First-principles data

According to mBEEF, intermetallic ScRhAu$_2$ [P4/mmm, No. 123] has a unit cell volume of 64.81 Å³ and a number of atoms in the cell of 4.
According to PBE, InAl3P4 [R3m] has a unit cell volume (hexagonal axes) of 531.6 Å³, a number of atoms in the cell of 24 and a volume per atom of 22.15 Å³.
At the r2SCAN level, V$_2$O$_3$ (vanadium oxide) [C2/m, No. 12] shows a unit cell volume (Z = 4) of 191.2 Å³ and a volume per atom of 9.559 Å³.
At the HSE06 level, HgAl$_2$Ga$_2$Sb$_4$Te [Pm, No. 6] shows a unit cell volume of 604.3 Å³ and a number of formula units Z of 2.
According to r2SCAN, intermetallic WRu$_4$Al$_3$ [I4/mmm, No. 139] has a unit cell volume (16 atoms) of 218.6 Å³ and a volume per atom of 13.66 Å³.
At the r2SCAN level, intermetallic Ti$_3$Mn$_2$Fe [P4/mmm, No. 123] (remark: doubtful) shows a unit cell volume (Z = 1) of 81.34 Å³.
At the MACE-MPA-0 (machine-learned potential) level, Cu2ScGaO4 [P-3m1] shows a unit cell volume (Z = 1) of 99.36 Å³.
At the PBEsol level, intermetallic SrAgIn$_2$ [R$\bar{3}$m, No. 166] shows a unit cell volume (hexagonal axes) of 329.5 Å³ and a number of atoms in the cell of 12.
According to PBEsol, tetragonal Cl8PbSrZn2 [I-4] has a unit cell volume of 591.8 Å³ and a number of atoms in the cell of 24.
At the HSEsol level, RbLuSe$_2$ (rubidium lutetium selenide) [R$\bar{3}$m, No. 166] shows a unit cell volume (hexagonal axes) of 343.8 Å³ and a number of atoms in the cell of 12.
According to r2SCAN, Ti2SiC [P63/mmc] has a unit cell volume of 102.9 Å³, a number of formula units Z of 2 and a volume per atom of 12.86 Å³.
According to r2SCAN, BaRh$_6$Sb$_4$ (barium rhodium antimonide) [P$\bar{6}$m2, No. 187] has a unit cell volume (11 atoms) of 207.4 Å³.
At the MACE-MPA-0 (machine-learned potential) level, Sr$_2$ZrTiO$_6$ (strontium zirconium titanium oxide) [I4/m, No. 87] shows a unit cell volume of 266.3 Å³ and a number of atoms in the cell of 20.
At the PET-MAD-S 1.6 (machine-learned potential) level, AgBC$_4$N$_4$ [P$\bar{4}$3m, No. 215] shows a unit cell volume (10 atoms) of 187.7 Å³.
At the PBEsol level, In$_4$NAs$_3$ [P3m1, No. 156] shows a unit cell volume (8 atoms) of 198.1 Å³ and a volume per atom of 24.76 Å³.
At the PBEsol level, Ti$_2$GaC (titanium gallium carbide) [R$\bar{3}$m, No. 166] shows a unit cell volume (hexagonal axes) of 159.8 Å³ and a number of atoms in the cell of 12.
At the vdW-DF-cx level, rock-salt PbSe [Fm$\bar{3}$m, No. 225] shows a unit cell volume of 234.7 Å³ and a number of atoms in the cell of 8.
According to PET-MAD-S 1.6 (machine-learned potential), Ga2Al2NAs3 [P-4m2] has a unit cell volume of 155.9 Å³, a number of atoms in the cell of 8 and a volume per atom of 19.49 Å³.
At the PBE level, Cd2AsI [P3m1] shows a unit cell volume (Z = 1) of 144.0 Å³ and a volume per atom of 35.99 Å³.
At the r2SCAN+rVV10 level, KMgNpCl6 [P-31c] shows a unit cell volume (Z = 2) of 527.6 Å³ and a volume per atom of 29.31 Å³.
According to PBEsol+U, AlAsO4 [F-43m] has a unit cell volume of 482.1 Å³ and a number of formula units Z of 4.
At the LDA level, AgGaSe$_2$ (silver gallium selenide) [R$\bar{3}$m, No. 166] shows a unit cell volume (hexagonal axes, 12 atoms) of 275.6 Å³ and a volume per atom of 22.97 Å³.
According to PBEsol, intermetallic FeAg$_2$ [Pnma, No. 62] has a unit cell volume (12 atoms) of 181.5 Å³.
At the r2SCAN level, La4As2Se3 [Immm] shows a unit cell volume (Z = 2) of 587.2 Å³ and a volume per atom of 32.62 Å³.
According to r2SCAN, LaYGe$_2$O$_7$ [Imma, No. 74] has a unit cell volume of 514.8 Å³ and a number of atoms in the cell of 44.
At the r2SCAN level, Ti$_2$CN [P4/mmm, No. 123] shows a unit cell volume of 39.27 Å³, a number of formula units Z of 1 and a volume per atom of 9.818 Å³.
According to PBE, intermetallic Cu$_2$AuAg [Pmm2, No. 25] has a unit cell volume of 60.92 Å³ and a number of formula units Z of 1.
At the rigid-ion Morse (force field) level, K2NiF4-type Ca$_2$GeO$_4$ shows a unit cell volume of 164.3 Å³ and a number of atoms in the cell of 14.
At the r2SCAN level, Ti$_3$O (titanium oxide) [R$\bar{3}$c, No. 167] shows a unit cell volume (hexagonal axes, 24 atoms) of 326.2 Å³ and a volume per atom of 13.59 Å³.
According to PBE, WN$_2$ (tungsten nitride) [Fd$\bar{3}$m, No. 227] has a unit cell volume of 630.6 Å³ and a number of formula units Z of 8.
According to PET-OMAD-S (machine-learned potential), Hg$_4$SnPb$_3$S$_4$ (mercury tin lead sulfide) [P3m1, No. 156] has a unit cell volume (Z = 1) of 309.9 Å³.
At the r2SCAN level, CaO$_2$ (calcium oxide) [I4/mmm, No. 139] shows a unit cell volume (Z = 2) of 71.94 Å³.